Calculated properties

Ag3Mn2Cl8 [C2/m] by DFT-HSE06 -> magnitude of the largest Mn magnetic moment within atomic spheres 4.42 Bohr magnetons, magnitude of the largest Ag magnetic moment within atomic spheres 0.18 Bohr magnetons
C6H6N4O4 [Cc, #9] by r2SCAN+rVV10 -> 2p orbital population per C atom (occupied states) 2.6, carbon 2p band centre (filled states only, valence band top at zero) -5.53 eV, 1s orbital population per H atom (occupied states) 0.5, hydrogen 1s band centre (filled states only, valence band top at zero) -6.93 eV, 2p orbital population per O atom (occupied states) 4.4, oxygen 2p band centre (filled states only, valence band top at zero) -4.11 eV
Pt2RhSn [P4/mmm] by PBEsol + spin-orbit coupling -> temperature coefficient of resistivity at room temperature 0.35 % per K, volume resistivity at 77 K 7.4 μΩ cm, 300 K resistivity of a 8 nm line along the most conductive of the three axes 45 μΩ cm, current-weighted MFP at room temperature 4.0 nm, transport relaxation time τ_tr (Drude model, 300 K) 11 fs, κ_el at room temperature from the Wiedemann–Franz relation 19 W m-1 K-1
LaGaAl2O6 [P-1, #2] by MACE-MPA-0+D3(BJ) (machine-learned potential) -> atomic volume 12.4 Å³ per atom
Cs2KGeBr5 [Cmc21, #36] by r2SCAN+rVV10 -> average Bader charge of Cs 0.84 e, average Bader charge of K 0.85 e, average Bader charge of Ge 0.98 e, average Bader charge of Br -0.70 e
La8Sn3Te4S [R-3m] by r2SCAN+rVV10 -> unscreened Drude plasma energy 2.83 eV, lowest plasmon excitation energy 13.43 eV, opaque-surface solar absorptance α_sol 64 %, VLT (10 nm film) 42 %, hyperbolic bandwidth 0.00 eV, avg. Im ε_inter for λ from 800 to 2500 nm 7.3
La5Ge2P2 [Cmce, #64] by r2SCAN+rVV10 -> average Bader charge of La 1.36 e, average Bader charge of Ge -1.59 e, average Bader charge of P -1.81 e
BaMo4O8(PO4)2 [I-42m, #121], H at an interstitial site by DFT-HSE06 -> transition level ε(+/0) measured from the VBM 2.20 eV, transition level ε(+/0) measured down from the CBM 1.02 eV, transition level ε(0/-) measured from the VBM 2.97 eV, transition level ε(0/-) measured down from the CBM 0.24 eV
Sc2Cu3Ga [R-3m, #166] by DFT-r2SCAN -> enthalpy of formation -0.38 eV atom⁻¹
C14H12O5 [P-1, #2] by DFT-HSE06 -> calculated minimum direct energy gap 3.61 eV, calculated band gap including spin-orbit coupling 3.56 eV
YHf2Rh2 [I4/mmm] by DFT-r2SCAN -> 4d orbital population per Y atom (occupied states) 1.8, E_F-referenced center of mass of the occupied Y 4d partial DOS -2.02 eV, 5d orbital population per Hf atom (occupied states) 3.0, E_F-referenced center of mass of the occupied Hf 5d partial DOS -2.28 eV, 4d orbital population per Rh atom (occupied states) 8.3, E_F-referenced center of mass of the occupied Rh 4d partial DOS -3.07 eV
Al2O3 [C2/m, #12] by DFT-HSE06 -> calculated minimum direct energy gap 6.20 eV [measured: Al2O3 (α, R-3c): band gap = 8.8 eV (300 K)]